Ca4LiNaSb2O2 (No. 25) / DFT-HSE06 / valence band complexity factor Nv*K* from HSE06 4.6 / smallest eigenvalue of the HSE06 hole effective mass tensor 0.12 mₑ / minimum vertical separation between the two highest valence bands near the VBM (HSE06) 0.47 eV / assured hole Fermi surface complexity factor (HSE06) 4.6 / assured hole density-of-states effective mass (HSE06) 0.80 mₑ / Nv*K* (electrons, HSE06) 2.1